First-principles data

Formula	Symmetry	Theory	Result
Cu₂Mg₂CaSi₂	R-3m, No. 166	r²SCAN	shear modulus 53.3 GPa; modulus of elasticity 128 GPa; lateral contraction ratio ν 0.20; D_calc 3.60 g/cc; bulk modulus of elasticity 68.6 GPa; universal elastic anisotropy index 0.51
Hf3Se2	I4/mmm	r2SCAN+rVV10	imaginary part of the interband dielectric function at 0.5 eV 11; imaginary part of the interband dielectric function at 0.75 eV 4.9; imaginary part of the interband dielectric function at 1 eV 5.8; imaginary part of the interband dielectric function at 1.25 eV 14; imaginary part of the interband dielectric function at 1.5 eV 13; imaginary part of the interband dielectric function at 2 eV 10
AlZn₂La	Cmcm, No. 63	r²SCAN	elastic constant C44 38.3 GPa; elastic constant C55 52.7 GPa; elastic constant C66 44.4 GPa
La₂BaO₄	Fd-3m, No. 227	MACE-MPA-0+D3(BJ) (machine-learned potential)	G_Hill 27.76 GPa; Young's modulus (Voigt–Reuss–Hill average) 75.53 GPa; second-order elastic constant C11 112.4 GPa; second-order elastic constant C12 79.15 GPa; second-order elastic constant C44 39.12 GPa; ν_H 0.360
Ga2SnSiS6	Fdd2	r2SCAN+rVV10	D_calc 3.42 g/cc; E_compound − E_competing phases 63 meV/atom; cohesive energy of the solid 3.97 eV atom⁻¹
Bi₂Ti₃Zr₂	C2/m, No. 12	r²SCAN	abs(m_spin) on Ti (SOC) 1.04 μB
InScO₃	Pnma, No. 62	r2SCAN shifted to the HSE06 gap	refractive index for 589 nm light polarised parallel to the a-axis 2.10; refractive index along the b axis at 589 nm 2.05; refractive index n_c at 589 nm 2.10
SnMn₂S₄	Cmmm, No. 65	r²SCAN	bulk elastic modulus 59 GPa